Computed values

ordered Fr2Se0.5S2.5 (#8) by r2SCAN+D3(BJ)-ATM+SOC => ΔH_mix relative to Fr2Se3 (Cmc21) and Fr2S3 (Cmc21) -1.036 meV atom⁻¹